Computed values

crystal & symmetry & functional & total magnetic moment per atom [μB/atom] \\
\hline
Ag$_{7}$Ge$_{3}$Pd$_{2}$Ru$_{4}$Zn$_{2}$ & P4/mmm & DFT-PBEsol & 0.0 \\
AgF$_{6}$HoRb$_{2}$ & P4/mcc & mBEEF & 0.4 \\
GdKTe$_{4}$ & P4/nbm & r2SCAN+rVV10 & 0.0 \\
KN$_{6}$W$_{4}$ & Pmm2 & DFT-r2SCAN & 0.0 \\